- RuNi6Cu in #123: r²SCAN unit cell volume (8 atoms) 89.17 Å³, volume per atom 11.15 Å³
- KBaPt2P2 in P-3m1: r²SCAN unit cell volume (Z = 1) 144.5 Å³
- C2Si3 in #166: LDA unit cell volume (hexagonal axes, Z = 6) 337.8 Å³
- ScRh in P4/mmm: r²SCAN unit cell volume 33.09 Å³, number of atoms in the cell 2